Simulation summary

| Compound | Space group | Functional | Remark | Formation energy referenced to the Immm phases of AuAg$_{2}$ and CuAg$_{2}$ [meV per atom] |
|---|---|---|---|---|
| Cu-Au-Ag compound CuAuAg$_{4}$ | C2/m | r2SCAN+D3(BJ)+SOC | doubtful: the cell and its end members may not have kept one structure | 15.17 |